formula & symmetry & functional & result \\
\hline
GaSiAsSe & P3m1 & r2SCAN+rVV10 shifted to the HSE06 gap & refractive index n (λ → ∞) 2.91; high-frequency dielectric constant 8.44; refractive index at 589 nm 3.23; long-wavelength refractive-index anisotropy 0.184; refractive-index anisotropy at 589 nm 0.144; threshold energy for direct absorption of 1 per micrometer 2.40 eV \\
Sr2BiScO6 & R-3 & r2SCAN shifted to the HSE06 gap & refractive index n (λ → ∞) 2.01; high-frequency dielectric constant 4.05; refractive index at 589 nm 2.07; long-wavelength refractive-index anisotropy 0.027; refractive-index anisotropy at 589 nm 0.026; Abbe number 25 \\
Fr$_2$H$_2$Se & C2/c & r2SCAN+rVV10 shifted to the HSE06 gap & refractive index n (λ → ∞) 1.99; high-frequency dielectric constant 3.97; refractive index at 589 nm 2.10; long-wavelength refractive-index anisotropy 0.025; refractive-index anisotropy at 589 nm 0.034; Abbe number 12 \\
RbTmHgTe$_3$ & Cmcm & r2SCAN+rVV10 shifted to the HSE06 gap & refractive index n (λ → ∞) 2.71; high-frequency dielectric constant 7.34; refractive index at 589 nm 3.06; long-wavelength refractive-index anisotropy 0.268; refractive-index anisotropy at 589 nm 0.327; threshold energy for direct absorption of 1 per micrometer 1.80 eV \\
TlAlOS & Pca2$_1$ & r2SCAN+rVV10 shifted to the HSE06 gap & refractive index n (λ → ∞) 2.48; high-frequency dielectric constant 6.13; refractive index at 589 nm 2.70; long-wavelength refractive-index anisotropy 0.109; refractive-index anisotropy at 589 nm 0.142; threshold energy for direct absorption of 1 per micrometer 3.00 eV \\
Na3MgIn3Cl8 & R-3m & r2SCAN+rVV10 shifted to the HSE06 gap & refractive index n (λ → ∞) 1.89; high-frequency dielectric constant 3.58; refractive index at 589 nm 1.97; long-wavelength refractive-index anisotropy 0.037; refractive-index anisotropy at 589 nm 0.015; Abbe number 14 \\
Cs$_2$ZnTiSe$_4$ & Fddd & r2SCAN+rVV10 shifted to the HSE06 gap & refractive index n (λ → ∞) 2.16; high-frequency dielectric constant 4.65; refractive index at 589 nm 2.29; long-wavelength refractive-index anisotropy 0.130; refractive-index anisotropy at 589 nm 0.176; Abbe number 10 \\
AcFe$_2$Cl$_8$ & P-1 & r2SCAN+U+rVV10 shifted to the HSE06 gap & refractive index n (λ → ∞) 1.86; high-frequency dielectric constant 3.46; refractive index at 589 nm 1.94; long-wavelength refractive-index anisotropy 0.065; refractive-index anisotropy at 589 nm 0.096; threshold energy for direct absorption of 1 per micrometer 2.47 eV \\
Sn$_2$SiSe$_4$ & P2$_1$/c & r2SCAN+rVV10 shifted to the HSE06 gap & refractive index n (λ → ∞) 2.97; high-frequency dielectric constant 8.80; refractive index at 589 nm 3.49; long-wavelength refractive-index anisotropy 0.218; refractive-index anisotropy at 589 nm 0.356; threshold energy for direct absorption of 1 per micrometer 2.14 eV \\
ZnMnSnO$_4$ & P4$_1$22 & r2SCAN+U shifted to the HSE06 gap & refractive index n (λ → ∞) 1.96; high-frequency dielectric constant 3.85; refractive index at 589 nm 2.03; long-wavelength refractive-index anisotropy 0.002; refractive-index anisotropy at 589 nm 0.015; threshold energy for direct absorption of 1 per micrometer 2.66 eV \\
Ga2Te5 & I4/m & r2SCAN+rVV10 shifted to the HSE06 gap & refractive index n (λ → ∞) 3.63; high-frequency dielectric constant 13.1; refractive index at 589 nm 5.18; long-wavelength refractive-index anisotropy 0.733; refractive-index anisotropy at 589 nm 1.988; threshold energy for direct absorption of 1 per micrometer 1.62 eV \\
RbThReN$_4$ & P2$_1$/m & r2SCAN shifted to the HSE06 gap & refractive index n (λ → ∞) 2.23; high-frequency dielectric constant 4.97; refractive index at 589 nm 2.34; long-wavelength refractive-index anisotropy 0.314; refractive-index anisotropy at 589 nm 0.385; Abbe number 14 \\
Cs$_3$Au$_3$Bi$_2$ & R-3m & r2SCAN+rVV10 shifted to the HSE06 gap & refractive index n (λ → ∞) 3.01; high-frequency dielectric constant 9.04; refractive index at 589 nm 4.22; long-wavelength refractive-index anisotropy 0.149; refractive-index anisotropy at 589 nm 0.222; threshold energy for direct absorption of 1 per micrometer 1.78 eV \\
SrMn(SO4)2 & R-3 & r2SCAN+U shifted to the HSE06 gap & refractive index n (λ → ∞) 1.68; high-frequency dielectric constant 2.81; refractive index at 589 nm 1.69; long-wavelength refractive-index anisotropy 0.011; refractive-index anisotropy at 589 nm 0.011; Abbe number 76 \\
BaCdGeS4 & Fdd2 & r2SCAN+rVV10 shifted to the HSE06 gap & refractive index n (λ → ∞) 2.21; high-frequency dielectric constant 4.88; refractive index at 589 nm 2.30; long-wavelength refractive-index anisotropy 0.113; refractive-index anisotropy at 589 nm 0.133; Abbe number 19 \\
FrBi$_4$F$_{13}$ & I-4 & r2SCAN shifted to the HSE06 gap+SOC & refractive index n (λ → ∞) 1.76; high-frequency dielectric constant 3.11; refractive index at 589 nm 1.79; long-wavelength refractive-index anisotropy 0.007; refractive-index anisotropy at 589 nm 0.006; Abbe number 37 \\
Rb2CuBr2Cl2 & Cmce & r2SCAN+rVV10 shifted to the HSE06 gap & refractive index n (λ → ∞) 1.85; high-frequency dielectric constant 3.43; refractive index at 589 nm 2.00; long-wavelength refractive-index anisotropy 0.015; refractive-index anisotropy at 589 nm 0.047; threshold energy for direct absorption of 1 per micrometer 2.64 eV \\
scandium sesquisulfide & R-3c & r2SCAN shifted to the HSE06 gap & refractive index n (λ → ∞) 2.62; high-frequency dielectric constant 6.85; refractive index at 589 nm 2.86; long-wavelength refractive-index anisotropy 0.002; refractive-index anisotropy at 589 nm 0.015; Abbe number 7.4 \\
Ag$_3$MoO$_3$F$_3$ & R3 & r2SCAN shifted to the HSE06 gap & refractive index n (λ → ∞) 2.07; high-frequency dielectric constant 4.30; refractive index at 589 nm 2.16; long-wavelength refractive-index anisotropy 0.240; refractive-index anisotropy at 589 nm 0.290; Abbe number 16 \\
InSnS$_3$ & P-31m & r2SCAN+rVV10 shifted to the HSE06 gap & refractive index n (λ → ∞) 2.75; high-frequency dielectric constant 7.57; refractive index at 589 nm 3.31; long-wavelength refractive-index anisotropy 0.318; refractive-index anisotropy at 589 nm 0.432; threshold energy for direct absorption of 1 per micrometer 2.03 eV \\
C$_3$H$_{14}$F$_5$N & P-1 & r2SCAN+rVV10 shifted to the HSE06 gap & refractive index n (λ → ∞) 1.40; high-frequency dielectric constant 1.97; refractive index at 589 nm 1.41; long-wavelength refractive-index anisotropy 0.033; refractive-index anisotropy at 589 nm 0.034; Abbe number 100 \\
CdCo$_2$Br$_6$ & C2/m & r2SCAN+U+rVV10 shifted to the HSE06 gap & refractive index n (λ → ∞) 1.91; high-frequency dielectric constant 3.65; refractive index at 589 nm 1.97; long-wavelength refractive-index anisotropy 0.023; refractive-index anisotropy at 589 nm 0.028; Abbe number 22 \\
Ni$_3$Sb$_4$O$_6$F$_6$ & I-43m & r2SCAN+U shifted to the HSE06 gap & refractive index n (λ → ∞) 1.90; high-frequency dielectric constant 3.60; refractive index at 589 nm 1.94; Abbe number 29; threshold energy for direct absorption of 1 per micrometer 4.57 eV; calculated offset of the absorption onset above the band gap 0.26 eV \\
Ra$_2$GdPaO$_6$ & Fm-3m & r2SCAN shifted to the HSE06 gap & refractive index n (λ → ∞) 1.94; high-frequency dielectric constant 3.78; refractive index at 589 nm 1.97; Abbe number 48; threshold energy for direct absorption of 1 per micrometer 6.07 eV; calculated offset of the absorption onset above the band gap 0.72 eV \\